First-principles data

Formula & Space group & Case & Functional & Remark & Result \\
\hline
K2Li2PuO4 & C2/m & - & r2SCAN & - & total magnetic moment per atom 0.00 μB per atom \\
Sn2ZnO3 & P2_1/m & - & HSE06 & - & calculated band gap E_g 2.80 eV \\
Ag4Zn5Sn & Immm & - & r2SCAN & - & cell volume per atom 17.2 Å^3/atom \\
CuInS2(110)/ZnGeP2(110) stack & - & - & r2SCAN+rVV10 & - & work of separation per unit interface area 1.67 J/m²; shortest interfacial contact distance 2.23 Å; interfacial dipole -0.10 eV \\
Ba6RhPd & C2/m & - & r2SCAN+rVV10 & - & bulk modulus K 13 GPa \\
omeiite (OsAs2) & Pnnm & - & r2SCAN0 & - & calculated minimum direct band gap 2.44 eV \\
TaFeB & P-62m & - & r2SCAN & - & elastic constant C11 481 GPa; elastic constant C12 117 GPa; elastic constant C13 179 GPa; elastic constant C33 466 GPa; elastic constant C44 225 GPa \\
Sc2BiSbS4 & C2 & - & r2SCAN & - & electronic density of states near the Fermi level (within about 0.4 eV) 0.140 states/eV per atom; maximum phonon frequency at Γ (simulation cell) 355.1 cm^-1 \\
InRhSbO6 & P-31c & - & r2SCAN & - & magnetisation μ_0M 0.11 T; spin polarization at the Fermi level -100 % \\
KPd2O3 & R-3m & electrons & r2SCAN+SOC & The undoped crystal's own electrons and holes change the coefficient by 10 μV/K or more up to 10¹⁹ per cm³ at 600 K and up to 10²⁰ at 900 K, and the second set's often at heavier doping and lower temperature too. Those values, of which some even have their sign reversed, hang on the gap, and on giving electrons and holes the same relaxation time. r2SCAN usually makes a gap too narrow. HSE06 gives these bands a gap of 1.71 eV & maximum power factor per unit relaxation time (PF/τ) at 300 K 19 ×10¹⁰ W/(m K² s); maximum power factor per unit relaxation time (PF/τ) at 600 K 23 ×10¹⁰ W/(m K² s); maximum power factor per unit relaxation time (PF/τ) at 900 K 21 ×10¹⁰ W/(m K² s) \\
PtPb3Bi & P42/mnm & (210) surface, ending in Pb over Pb and 2 Pb & r2SCAN+rVV10 & - & surface formation energy 0.59 J/m² \\
BaCu2P2S6 & P-1 & - & r2SCAN+SOC & - & r2SCAN gap with SOC 2.04 eV \\
Sr3FeNb2O9 & P-3m1 & - & r2SCAN & without LO-TO splitting & highest-frequency Γ mode without LO–TO splitting 781 cm^-1 \\
Sc2V4Al3C3 & C2/c & - & r2SCAN & - & cell volume per atom 13.3 Å^3/atom \\
YTi2Ru3 & P4/mmm & - & PBEsol & - & cell volume per atom 15.6 Å^3/atom \\
amorphous Si70P16Mg14 oxide & - & - & r2SCAN+rVV10 & a learned potential made the glass; this method failed its lab check; its conductivities tend to be low & thermal conductivity at 300 K from Allen-Feldman theory 0.896 W m-1 K-1; D_th at 300 K 0.500 mm²/s \\
Er3Si5 on GaP(110) & - & - & r2SCAN & - & γ_int -0.17 J/m² \\
AgAuO2 & P21/c & interstitial Au & HSE06 & further charges may be stable & charge-state transition level (+/0) referenced to the VBM 1.73 eV; charge-state transition level (+/0) under the CBM 0.08 eV \\
ThNb3O9 & P21/m & - & r2SCAN & - & thorium 6d density of states at the Fermi energy per eV per thorium atom 0.012; thorium 5f density of states at the Fermi energy per eV per thorium atom 0.022; niobium 4d density of states at the Fermi energy per eV per niobium atom 0.38; oxygen 2p density of states at the Fermi energy per eV per oxygen atom 0.015 \\
C8H5F2N3S & P2_1/c & - & r2SCAN+SOC & - & magnitude of the valence-band spin splitting 0.00 meV; linear-in-k valence-band spin-splitting parameter 0.00 eV Å; conduction-band spin splitting Δ_c 0.00 meV; spin-splitting strength α in the conduction band 0.00 eV Å \\
Tl2SrF8 & C2/m & - & r2SCAN & - & ΔH_f -2.64 eV atom⁻¹ \\
Ni2RhGa3 & P4/mmm & - & r2SCAN & - & L* 73; a* value -1; CIELAB b* 4; chroma in the CIE L*a*b* colour space 4 \\
Yb4Mg4Fe3H22 & P-43m & - & r2SCAN & - & bulk modulus K 72 GPa \\
Pb2ZrF8 & Pnma & - & r2SCAN & - & cell volume per atom 13.9 Å^3/atom \\
IrGeP & Pmn2_1 & - & HSE06+SOC & - & intrinsic Seebeck coefficient along the a axis at 300 K 188 μV K⁻¹; intrinsic Seebeck coefficient along the a axis at 600 K 51 μV K⁻¹; intrinsic Seebeck coefficient along the a axis at 900 K 4 μV K⁻¹; Seebeck coefficient S_b of the undoped material at 300 K -174 μV K⁻¹; Seebeck coefficient S_b of the undoped material at 600 K -176 μV K⁻¹; Seebeck coefficient S_b of the undoped material at 900 K -164 μV K⁻¹ \\
SrAlRuO6 & P312 & - & r2SCAN & - & m_h (∥ ab) 1.7 mₑ; effective mass of holes in the c direction 17 mₑ \\
Hf4FeAl2O & P-3m1 & - & TASK & - & electronic density of states near the Fermi level (within about 0.2 eV) 0.508 states/eV per atom; spin polarisation in the vicinity of the Fermi level 8.62 %; largest on-site spin moment 1.652 μ_B \\
Ba2MgAsP & Cmc2_1 & 300 K & r2SCAN+rVV10 & - & lattice thermal conductivity 2.5 W m-1 K-1; isotopically pure lattice thermal conductivity 2.5 W m-1 K-1; lattice thermal conductivity κ_L for 100 nm grains 1.6 W m-1 K-1; phonon thermal diffusivity 1.9 mm²/s; C_V 1.26 MJ/(m³ K); heat-capacity-weighted phonon–phonon linewidth in per cent of frequency 1.8 \\
Ca2P2S6 & P2_1/c & Va_S defect, crystallographic site 4e, x/a = 0.27, y/b = 0.69, z/c = 0.95 & r2SCAN with HSE06 band edges & further charges may be stable & 0–0 transition energy for electron capture starting from charge state +1 3.39 eV; structural relaxation energy after a defect of charge +1 captures an electron 0.87 eV; average phonon energy for electron capture in charge state +1 42 meV; lower limit on the Huang–Rhys factor for electron capture by a center of charge +1 20.7; configuration-coordinate crossing-point barrier for electron capture by the +1 charge state 1.80 eV; emission peak energy for radiative electron capture in charge state +1 2.51 eV \\
Sr2ZnAsN & P2_1/m & - & r2SCAN+SOC & The undoped crystal's own electrons and holes change the coefficient by 10 μV/K or more up to 10¹⁸ per cm³ at 900 K, and the second set's often at heavier doping and lower temperature too. Those values hang on the gap, and on giving electrons and holes the same relaxation time. r2SCAN usually makes a gap too narrow & intrinsic thermopower at 600 K 475 μV K⁻¹; intrinsic thermopower at 900 K 331 μV K⁻¹ \\
Nb3N2 & C2/m & - & r2SCAN & - & crystal density 8.23 g/cm³; energy above the lowest-energy combination of other phases 55 meV/atom; energy of cohesion 6.89 eV atom⁻¹; density of states at the Fermi level 0.42 per eV per atom \\
Ca6N2Se3 & R-3c & - & r2SCAN & - & bulk modulus divided by modulus of rigidity 1.41; longitudinal wave speed c_L 5.61 km/s; transverse sound velocity 3.39 km/s; mean acoustic wave velocity 3.75 km/s; Debye temperature 399 K; κ_min 0.88 W m-1 K-1 \\